We ran r²SCAN+rVV10 on Sn$_{2}$PuRbF$_{8}$ [P2/m] and found that its bulk layer spacing d is 6.31 Å and its min. interlayer contact length is 2.55 Å.